DFT results

| formula | space group | case | experimental value | method | E_vac − E_CBM [eV] |
|---|---|---|---|---|---|
| cubic ordered In₀.₇₅Ga₀.₂₅P(100) surface | P4̄3m | terminated by a half-occupied layer of In over 2 P, from the bulk band edges | - | DFT-HSE06 | 3.45 |
| tetragonal ordered ZnTe₀.₅Se₀.₅(100) surface | P4̄m2 | terminated by ZnTe over ZnSe, from the bulk band edges | - | r2SCAN+rVV10 | 4.09 |
| Ca2NBr | R-3m | (10-14) surface, ending in Ca over NBr, from the bulk band edges | - | DFT-HSE06 | 0.84 |
| Ge8Se7S | P-1 | (001) surface, ending in 4 Ge over 4 Se, from the bulk band edges | - | DFT-HSE06 | 3.59 |
| RbGaCr2O8 | C2/m | (11-2) surface, ending in O over O and 2 O, from the bulk band edges | - | DFT-HSE06 | 5.04 |
| tetragonal AsSTh(100) surface | P4/nmm | 7.9 Å thin film | - | DFT-PBEsol | 4.07 |
| monoclinic BaSr₅Te₆(101̄) surface | C2/m | terminated by BaSr₅Te₆ over BaSr₅Te₆, from the bulk band edges | - | r2SCAN+rVV10 | 2.61 |
| tetragonal Cu₂GaInSe₄(101) surface | I4̄ | terminated by Se over Ga, from the bulk band edges | - | DFT-r2SCAN | 4.85 |
| moissanite-6H (CSi) | - | (101̄0) slab, terminated by a half-occupied layer of CSi over CSi, from the bulk band edges | CSi (6H, P63mc): surface electron affinity 3.8 eV | DFT-r2SCAN | 3.47 |
| monoclinic BrHK₂O(012) surface | P2₁/m | terminated by KHBr over O, from the bulk band edges | - | DFT-HSE06 | 0.95 |
| tetragonal AgInSe₄Si(001) surface | I4̄ | terminated by a half-occupied layer of In over 2 Se, from the bulk band edges | - | r2SCAN+rVV10 | 4.61 |
| trigonal ordered AlP₀.₇₅As₀.₂₅(112̄0) surface | P3m1 | 3.9 Å thin film | - | DFT-r2SCAN | 3.62 |
| C7H7LaN2O8 | P-1 | (01-1) surface, ending in O over H (out of HN), CH, O (out of HO), half a plane of C, CO, H (out of HO), N (out of HN), N and C, from the bulk band edges | - | r2SCAN+rVV10 | 4.58 |
| tetragonal Ba₃Fe₂O₅Te(101) surface | P4/mmm | terminated by a half-occupied layer of BaTe over O, from the bulk band edges | - | DFT-HSE06 | 2.16 |
| rhombohedral LuNaS₂(101̄4) surface | R3̄m | terminated by S over NaLu, from the bulk band edges | - | DFT-HSE06 | 2.51 |
| CsCN7 | P212121 | (111) surface, ending in N (out of CsN2) over N (out of CN2), N, half a plane of N, N, half a plane of N and N, from the bulk band edges | - | DFT-HSE06 | 2.14 |